Simulation summary

PBEsol run on TiHfCN (P4/mmm) finished: volume of the unit cell (4 atoms) = 43.47 Å³
r²SCAN run on Ga4V5 (#139) finished: conventional cell volume = 252.4 Å³, number of formula units Z = 2
SevenNet-0 (machine-learned potential) run on O8Si3Ti (#5) finished: unit cell volume (24 atoms) = 435.3 Å³
r²SCAN run on CoLiSc2Si2 (#189) finished: volume of the unit cell = 287.3 Å³, number of atoms in the cell = 18, volume per atom = 15.96 Å³
r²SCAN run on GdS2 (#14) finished: unit cell volume (Z = 4) = 248.9 Å³
PBE+D3(BJ) run on SeTe3Ti2 (#164) finished: volume of the conventional unit cell = 297.6 Å³, number of formula units Z = 2
r²SCAN run on CuHg (#129) finished: volume of the conventional unit cell = 66.24 Å³, number of formula units Z = 2, volume per atom = 16.56 Å³
r²SCAN run on MoRu7 (#187) finished: volume of the unit cell = 109.8 Å³, number of atoms in the cell = 8, volume per atom = 13.73 Å³
r2SCAN+U run on Y5Mo2O12 (C2/m) finished: unit cell volume = 500.8 Å³, number of formula units Z = 2
AM05 run on MgO8SnTa2 (#38) finished: unit cell volume (24 atoms) = 331.3 Å³, volume per atom = 13.80 Å³
PBEsol run on SrPt2 (Fd-3m) finished: cell volume = 466.7 Å³, number of atoms in the cell = 24
r2SCAN+rVV10 run on S6SnTe2 (#148) finished: volume of the conventional unit cell (hexagonal axes, 27 atoms) = 696.9 Å³
r²SCAN run on P2PdZr6 (#189) finished: conventional cell volume (9 atoms) = 174.1 Å³, volume per atom = 19.34 Å³
r²SCAN run on GdO4SrV (#107) finished: conventional cell volume = 179.6 Å³, number of formula units Z = 2
rMS-RPBEl run on BaGa2PtZn (#119) finished: unit-cell volume (Z = 2) = 220.8 Å³
r²SCAN run on Al2As4Ga3Sb (#160) finished: volume of the conventional unit cell (hexagonal axes) = 719.3 Å³, number of formula units Z = 3